orthorhombic FrCeAuTe₃ (Cmcm) was studied in r2SCAN+rVV10, where its volume equals 36.2 Å³ per atom. orthorhombic Co₂(SeO₃)F₂ (Pnma) was studied in r2SCAN+U and HSE06, where its static permittivity equals 7.0.